Calculated properties

| crystal | space group | functional | remark | net moment per formula unit [μB] |
|---|---|---|---|---|
| Al₂CTa₃ | P4₁32 | DFT (r2SCAN) | - | 0.00 |
| Li2MoN2 | R3m | DFT (r2SCAN) | - | 0.00 |
| KNiO₄S | C2/m | PBE+U | - | 0.00 |
| NaNi2F6 | P42nm | PBE+U | - | 0.00 |
| Cs₂O₈P₂V | Pnma | r2SCAN+U | - | 1.00 |
| Ba2Pd(PO4)2 | C2/m | DFT (r2SCAN) | - | 0.00 |
| AsIn₃Se₃ | Pm | r2SCAN+rVV10 | - | 0.00 |
| samarium metaborate | C2/c | hybrid DFT (HSE06) | 4f moments left out | 0.00 |
| FeTa₆V | Cmmm | DFT (r2SCAN) | another spin order may be lower | 0.84 |
| La₂O₆TiV | R3̄ | DFT (r2SCAN) | - | 0.00 |
| AsCa₂Sb | P2₁2₁2₁ | DFT (r2SCAN) | - | 0.00 |
| VPt3Se5Te3 | P3m1 | r2SCAN+rVV10 | another spin order may be lower | 1.64 |